{"formula": "NbPdCu", "sg": "P-6m2", "xc": "DFT (r2SCAN)", "λ at the reflectance dip [nm]": 600, "reflectivity at the dip wavelength [%]": 52}
{"formula": "La3RhSn5", "sg": "P-62m", "xc": "DFT (r2SCAN)", "λ at the reflectance dip [nm]": 530, "reflectivity at the dip wavelength [%]": 49}
{"formula": "Zr2Rh3Cu4", "sg": "C2/m", "xc": "DFT (r2SCAN)", "λ at the reflectance dip [nm]": 660, "reflectivity at the dip wavelength [%]": 50}
{"formula": "Na2MgRhO4", "sg": "P2/m", "xc": "DFT (r2SCAN)", "λ at the reflectance dip [nm]": 560, "reflectivity at the dip wavelength [%]": 13}
{"formula": "Ru2HfIn", "sg": "P4/mmm", "xc": "DFT (r2SCAN)", "λ at the reflectance dip [nm]": 430, "reflectivity at the dip wavelength [%]": 44}
{"formula": "Zr2Co3Ge", "sg": "R-3m", "xc": "DFT (r2SCAN)", "λ at the reflectance dip [nm]": 560, "reflectivity at the dip wavelength [%]": 55}
{"formula": "BaNiAs2", "sg": "Fmm2", "xc": "DFT (r2SCAN)", "λ at the reflectance dip [nm]": 520, "reflectivity at the dip wavelength [%]": 35}
{"formula": "ScZr2Ru", "sg": "Imm2", "xc": "DFT (r2SCAN)", "λ at the reflectance dip [nm]": 390, "reflectivity at the dip wavelength [%]": 47}
{"formula": "Zr3Ni6Zn2", "sg": "Im-3m", "xc": "DFT (r2SCAN)", "λ at the reflectance dip [nm]": 740, "reflectivity at the dip wavelength [%]": 62}
{"formula": "Ti2RuPt", "sg": "Cmcm", "xc": "DFT (r2SCAN)", "λ at the reflectance dip [nm]": 510, "reflectivity at the dip wavelength [%]": 52}
{"formula": "ScMoAl2", "sg": "Immm", "xc": "DFT (r2SCAN)", "λ at the reflectance dip [nm]": 470, "reflectivity at the dip wavelength [%]": 52}
{"formula": "HfTiCSe", "sg": "P63mc", "xc": "DFT (r2SCAN)", "λ at the reflectance dip [nm]": 440, "reflectivity at the dip wavelength [%]": 30}
{"formula": "Sc2Mo", "sg": "P4/nmm", "xc": "DFT (r2SCAN)", "λ at the reflectance dip [nm]": 420, "reflectivity at the dip wavelength [%]": 46}
{"formula": "NiPdIn2", "sg": "Fm-3m", "xc": "DFT (r2SCAN)", "λ at the reflectance dip [nm]": 680, "reflectivity at the dip wavelength [%]": 37}
{"formula": "Sc3SbN2", "sg": "P63/mmc", "xc": "DFT (r2SCAN)", "λ at the reflectance dip [nm]": 410, "reflectivity at the dip wavelength [%]": 24}
{"formula": "Ba2MgIn3", "sg": "Fmmm", "xc": "DFT (r2SCAN)", "λ at the reflectance dip [nm]": 510, "reflectivity at the dip wavelength [%]": 45}
{"formula": "Ca2Pd3InGe4", "sg": "P-4m2", "xc": "DFT (r2SCAN)", "λ at the reflectance dip [nm]": 460, "reflectivity at the dip wavelength [%]": 36}